Simulation summary

Nb4Fe4CoSb4 (P-43m), double counting: fixed, bands: r2scan, kelvin: 600
functional: r2SCAN+DMFT at 600 K with a fixed double counting
magnetic-ion character at the poorer band edge in DMFT, set to 0 if gapless or if a wide band determines the gap: 0.00 %